First-principles data

Si: the Si(001) surface with 1 Ga and 3 H added, structure e6d8ba
functional: PBEsol
energy change from the start: -0.80 eV

Al2O3: the α-Al2O3(0001) surface with 2 F and 2 H added, structure 9bb32c
functional: PBEsol
energy change from the start: 0.28 eV